Simulation summary

hexagonal Hf<sub>2</sub>TaInC<sub>2</sub> (space group P6<sub>3</sub>/mmc, #194) | DFT-r2SCAN | elastic stiffness C11 352 GPa | elastic stiffness C12 81.3 GPa | elastic stiffness C13 99.1 GPa | elastic stiffness C33 296 GPa | elastic stiffness C44 117 GPa